Simulation summary

According to r2SCAN with HSE06 band edges, Sb on Mg's site in wurtzite-derived Mg2SbN3 (space group Cmc21) (in equilibrium with the phases into which the crystal would decompose) (remark: further charges may be stable) has a formation energy at the VBM for charge state +3 of -2.03 eV, a formation energy at the VBM for charge state +2 of -0.61 eV, a formation energy at the VBM for charge state +1 of 1.02 eV and a formation energy at the VBM for charge state 0 of 3.68 eV. At the r2SCAN-L level, ScZrGa$_4$ (space group #216) shows an E$_f$ of -0.5 eV per atom. According to HSE06, AlGeTe$_3$ (space group #162) has a volume of 32 Å3/atom. At the r2SCAN level, BaRhZnGa (space group R3m) shows a Ga quadrupolar coupling constant C$_Q$ (absolute value) of 54.9 MHz and a highest nuclear quadrupole resonance frequency of gallium of 27.5 MHz. According to r2SCAN+rVV10, Cs$_6$HF$_5$ (space group #12) has a volume of 27 Å3/atom. At the r2SCAN level, La$_2$FeRh$_3$As$_4$ (space group #115) shows a DOS(E$_F$) of 0.42 per eV per atom. At the DD-RSH-CAM level, SnCl$_2$ (stannous chloride) (space group #12) (+1.2% biaxial strain parallel to (100)) shows a computed minimum direct energy gap of 3.805 eV. In the lab, unstrained SnCl2 (Pnma) shows a band gap of 3.9 eV. At the r2SCAN level, Y$_2$Pt$_2$Ge (space group #15) shows a shortest Pt–Ge distance of 2.61 angstrom and a shortest Y–Pt distance of 2.99 angstrom. According to r2SCAN, Ba$_3$Sc$_2$MoO$_9$ (space group #164) has a pressure derivative of the highest mode frequency of 6.8 cm-1/GPa, a mode gamma of the highest-energy phonon of 1.23, a minimum Grüneisen coefficient of vibrational modes with wavenumbers of at least 50 cm-1 of -0.1 and a bulk modulus of elasticity of 142 GPa. According to r2SCAN, Na$_3$CuAs$_3$ (space group #12) has a copper electric field gradient (V$_{zz}$) of 1.22 ×10²¹ V/m², a (V$_{xx}$ − V$_{yy}$)/V$_{zz}$ at the Cu site of 0.86, a Cu quadrupolar coupling constant C$_Q$ (absolute value) of 6.47 MHz and a highest nuclear quadrupole resonance frequency of copper of 3.62 MHz. At the r2SCAN+rVV10 level, Cr$_2$ZrSe$_5$ (space group #36) shows a largest atomic magnetic moment of 2.97 Bohr magnetons, a net magnetization of 0.39 T and an energy gain of the FM state over the most stable alternative spin configuration of 1.4 meV per magnetic atom. At the HSE06 level, CsAuTe$_2$Se (space group #15) shows an E$_f$ of -0.5 eV per atom. According to WC, PbS (lead sulfide) (space group #11) has a computed maximum gap around the Fermi energy of 0.755 eV and a computed ε(lowest unoccupied) − ε(highest occupied) of 0.755 eV. When PbS (Fm-3m) is measured, the band gap is 0.42 eV (300 K). At the r2SCAN+SOC level, a neutral Pd vacancy (site 1 of 5) in PtPd12Bi3 (space group P4/mmm) (32-atom cell) shows a density of states N(E) averaged over approximately E$_F$ ± 0.4 eV of 0.703 states/eV per atom. At the r2SCAN+U level, Li$_2$Fe$_3$SbO$_8$ (space group #186) shows an iron electric field gradient (V$_{zz}$) of -6.75 ×10²¹ V/m², a (V$_{xx}$ − V$_{yy}$)/V$_{zz}$ at the Fe site of 0.25, an antimony electric field gradient (V$_{zz}$) of -1.57 ×10²¹ V/m², a (V$_{xx}$ − V$_{yy}$)/V$_{zz}$ at the Sb site of 0.38, a Sb quadrupolar coupling constant C$_Q$ (absolute value) of 20.6 MHz and a highest nuclear quadrupole resonance frequency of antimony of 6.01 MHz. According to r2SCAN+rVV10, CsNaPuBr$_6$ (space group #163) has a volume of 41 Å3/atom.